DFT results

compound, space group, system, theory, remark, result
WO3, P21/c, "interstitial C, in the growth that favours it most", r2SCAN with HSE06 band edges, further charges may be stable, "defect formation energy ΔH_D,q (q = +4, E_F = E_V) -8.84 eV"
zinc-blende AlP, -, -, r²SCAN, -, elastic modulus c11 137 GPa; elastic modulus c12 67.0 GPa; elastic modulus c44 66.8 GPa
In2Te5, "I4/m, no. 87", -, HSE06 + spin-orbit coupling, -, intrinsic conductivity per unit relaxation time (σ/τ) at T = 900 K 0.0027 ×10¹⁸ per Ω m s
As3Be2Ge2P, "C2, no. 5", "vacancy on the Ge sublattice, in the growth environment that most promotes this defect", r2SCAN with HSE06 band edges, further charges may be stable, "defect formation energy ΔH_D,q (q = +2, E_F = E_V) 1.94 eV; defect formation energy ΔH_D,q (q = +1, E_F = E_V) 1.80 eV; defect formation energy ΔH_D,q (q = 0, E_F = E_V) 1.97 eV; defect formation energy ΔH_D,q (q = -1, E_F = E_V) 3.82 eV; defect formation energy ΔH_D,q (q = -2, E_F = E_V) 4.81 eV; defect formation energy ΔH_D,q (q = -3, E_F = E_V) 6.16 eV"
Ga2Al5, R-3m, -, r²SCAN, -, "optical dielectric constant (real part, 633 nm) -64; optical dielectric constant (imaginary part, 633 nm) 7.5"
C12H13NO3, "P2_1, no. 4", -, r2SCAN+rVV10, -, nitrogen electric field gradient (V_zz) -7.57 ×10²¹ V/m²; (V_xx − V_yy)/V_zz at the N site 0.31; magnitude of e²qQ/h at the N site 3.74 MHz; highest N NQR frequency 3.10 MHz
Cd4HgTe5, I-4, -, r²SCAN, -, V/N 35 A^3/atom
NiInTeO6, P42nm, at 300 K, r2SCAN+U, -, phonon thermal conductivity (κ_ph) 8.5 W/(m K); κ_L (isotopically pure) 8.5 W/(m K); phonon thermal conductivity κ_ph in grains of size 100 nm 6.2 W/(m K); thermal diffusivity α (lattice only) 3.1 mm²/s; volumetric heat capacity at constant volume 2.74 MJ/(m³ K); heat-capacity-weighted anharmonic linewidth (% of frequency) 1.3